Q: What does r²SCAN+rVV10 give for HgGa₂Se₃S (P1, No. 1)?
A: The elastic constant (C11) is 60.6 GPa, the elastic constant (C12) is 28.6 GPa, the elastic constant (C13) is 36.3 GPa, the elastic constant (C22) is 60.4 GPa, the elastic constant (C23) is 36.3 GPa and the elastic constant (C33) is 60.8 GPa.

Task: estimate the r²SCAN+rVV10 result for C₂₄H₂₄CoN₆O₄ (P-1, No. 2).
Answer: elastic constant (C44) 14.2 GPa, elastic constant (C55) 11.1 GPa, elastic constant (C66) 13.3 GPa, elastic constant (C14) 0.4 GPa, elastic constant (C15) 0.7 GPa and elastic constant (C16) 10.1 GPa

Task: estimate the r²SCAN+U result for Li₂VO(SO₄)₂ (I4cm, No. 108).
Answer: elastic constant (C11) 124 GPa, elastic constant (C12) 57.6 GPa, elastic constant (C13) 20.8 GPa, elastic constant (C33) 43.7 GPa, elastic constant (C44) 14.1 GPa and elastic constant (C66) 69.2 GPa

Task: estimate the r2SCAN meta-GGA result for CrSn3(PO4)6 (R3).
Answer: elastic constant (C15) 0.4 GPa

Q: What does r2SCAN meta-GGA give for Zr₂TiNi₂Pd₂As₄ (Pm, No. 6)?
A: The elastic constant (C44) is 71.7 GPa, the elastic constant (C55) is 61.2 GPa, the elastic constant (C66) is 73.0 GPa, the elastic constant (C15) is -5.1 GPa, the elastic constant (C25) is 4.1 GPa and the elastic constant (C35) is -9.5 GPa.

Task: estimate the r²SCAN+U result for CaLaFe₂O₆ (Pmn2₁, No. 31).
Answer: elastic constant (C44) 71.3 GPa, elastic constant (C55) 81.2 GPa and elastic constant (C66) 90.5 GPa

Q: What does r²SCAN+rVV10 give for Ag2MnP2S6 (C2/c)?
A: The elastic constant (C44) is 6.9 GPa, the elastic constant (C55) is 8.3 GPa, the elastic constant (C66) is 31.1 GPa, the elastic constant (C15) is -0.6 GPa, the elastic constant (C25) is 0.1 GPa and the elastic constant (C35) is 1.0 GPa.

Q: What does r²SCAN+rVV10 give for TaNi2Te2S (P21/m)?
A: The elastic constant (C44) is 49.1 GPa, the elastic constant (C55) is 18.9 GPa, the elastic constant (C66) is 22.5 GPa, the elastic constant (C15) is 1.8 GPa, the elastic constant (C25) is 10.3 GPa and the elastic constant (C35) is 31.6 GPa.